Simulation summary

Compound & Space group & Functional & Remark & Result \\
\hline
V$_3$Mn$_3$Si$_2$ & R3m, rhombohedral & r²SCAN & - & max. atomic moment 1.57 μB; volume magnetization μ$_{0M}$ 0.49 T; modulus of the electron spin polarization P(E$_F$) 100 % \\
Mo$_4$O$_4$(PO$_4$)$_5$ & Cc, monoclinic & r2SCAN+U & the magnetic order is undecided & max. atomic moment 0.43 μB; volume magnetization μ$_{0M}$ 0.02 T; energy change from FM to the most stable non-FM ordering 0.0 meV per magnetic atom \\
LiTiSiO$_4$ & P4$_1$22, tetragonal & HSE06 & - & max. atomic moment 0.65 μB; volume magnetization μ$_{0M}$ 0.00 T; energy change from FM to the most stable non-FM ordering -70 meV per magnetic atom \\
ZrTaV$_2$Se$_6$ & P3, trigonal & r2SCAN+rVV10 & the magnetic order is undecided & max. atomic moment 2.13 μB; volume magnetization μ$_{0M}$ 0.12 T; modulus of the electron spin polarization P(E$_F$) 19 %; energy change from FM to the most stable non-FM ordering -47 meV per magnetic atom \\
MnSc7W12O48 & P1 & r²SCAN & the magnetic order is undecided & max. atomic moment 3.26 μB; volume magnetization μ$_{0M}$ 0.04 T; energy change from FM to the most stable non-FM ordering 0.0 meV per magnetic atom \\
orthorhombic Cu2 O6 Rh1 Ti1 & Cccm & r²SCAN & - & max. atomic moment 0.57 μB; volume magnetization μ$_{0M}$ 0.11 T; modulus of the electron spin polarization P(E$_F$) 100 %; energy change from FM to the most stable non-FM ordering 15 meV per magnetic atom \\
Lu$_2$Mn$_3$Si & R$\bar{3}$m, rhombohedral & r²SCAN & - & max. atomic moment 3.54 μB; volume magnetization μ$_{0M}$ 0.00 T; modulus of the electron spin polarization P(E$_F$) 0.00 %; energy change from FM to the most stable non-FM ordering -116 meV per magnetic atom \\
NiCoScF$_7$ & C222$_1$, orthorhombic & r2SCAN+U & - & max. atomic moment 2.61 μB; volume magnetization μ$_{0M}$ 0.00 T; energy change from FM to the most stable non-FM ordering -11 meV per magnetic atom \\
LaMnHfO5 & Pbam & r2SCAN+U & - & max. atomic moment 3.34 μB; volume magnetization μ$_{0M}$ 0.00 T; energy change from FM to the most stable non-FM ordering -45 meV per magnetic atom \\
NiSi2S5 & P-1 & r2SCAN+rVV10 & - & max. atomic moment 1.40 μB; volume magnetization μ$_{0M}$ 0.00 T; modulus of the electron spin polarization P(E$_F$) 0.00 % \\
Mg3NiFe2O4(BO3)2 & Pbam & r2SCAN+U & the magnetic order is undecided & max. atomic moment 3.98 μB; volume magnetization μ$_{0M}$ 0.14 T; energy change from FM to the most stable non-FM ordering -5 meV per magnetic atom \\
HfTi5Te2 & P-4m2 & r2SCAN+rVV10 & the magnetic order is undecided & max. atomic moment 0.39 μB; volume magnetization μ$_{0M}$ 0.00 T; modulus of the electron spin polarization P(E$_F$) 0.00 %; energy change from FM to the most stable non-FM ordering -2 meV per magnetic atom \\